Simulation summary

## CeY₃Pa₄C₈ in R3̄m
HSE06 results
atomic volume: 16.5 Å^3/atom

## Sr₅Ir₆O₁₈ in Im3̄
r2SCAN results
unscreened free-carrier plasma energy ħω_p: 0.84 eV
lowest plasmon frequency: 23.99 eV
fraction of incident sunlight absorbed by an opaque specimen: 73 %
visible light transmittance of a 10 nm film: 81 %
average interband contribution to Im(ε) in the 800–2500 nm range: 11

## LaMn₂ThTe₈ in P4mm
r2SCAN+rVV10 results
atomic volume: 32.4 Å^3/atom

## CuFeV2O7 in C2
r2SCAN with spin–orbit coupling results
Cu orbital moment for magnetization along the b axis: 0.013 Bohr magnetons

## La₂CdO in Cmcm
r2SCAN results
B_0: 67 GPa

## ZrCu₂Zn in Fm3̄m
r2SCAN results
real part of the dielectric constant at a wavelength of 633 nm: -2.6
optical dielectric constant (imaginary part, 633 nm): 13

## 1T-VSe₂
optB86b-vdW results
elastic tensor component C33: 41.7 GPa
elastic tensor component C44: 16.7 GPa
elastic tensor component C66: 53.5 GPa

## CaZnSi in I4₁md
PBEsol results
B_0: 63 GPa